La₅Si₃/Si(111) interface, with O segregation | r2SCAN with HSE06 band edges (remark: this method failed its lab check) | electron injection barrier: 0.50 eV | hole injection barrier: 0.62 eV